Ti5Zn2C3 (R-3m) was studied in DFT (r2SCAN), where its conventional cell volume (hexagonal axes, 30 atoms) equals 390.3 Å³.
Be₈Cd₇PbGe₁₆P₃₂ (I4̄) was studied in HSEsol, where its conventional cell volume (Z = 2) equals 2506 Å³.
Rb2LiCrBr6 (P-3m1) was studied in hybrid DFT (HSE06), where its conventional cell volume equals 314.7 Å³, its number of formula units Z equals 1 and its volume per atom equals 31.47 Å³.
Within DFT-PBEsol, InTaO₄ (indium tantalum oxide) (Pnc2) is found to have a conventional cell volume (12 atoms) of 145.3 Å³.
the Li-Eu-Pb compound Li₅EuPb₂ (P4/mmm) was studied in DFT (r2SCAN), where its conventional cell volume (8 atoms) equals 168.2 Å³.
Y3AlO6 (R-3) was studied in MACE-MPA-0 (machine-learned potential), where its conventional cell volume (hexagonal axes, 60 atoms) equals 799.9 Å³.
Pb₂HgZnS₄ (lead mercury zinc sulfide) (P3m1) was studied in hybrid DFT (HSE06), where its conventional cell volume equals 226.5 Å³ and its number of formula units Z equals 1.
LaAlGe2 (P-3m1) was studied in DFT (r2SCAN), where its conventional cell volume equals 184.4 Å³ and its number of formula units Z equals 2.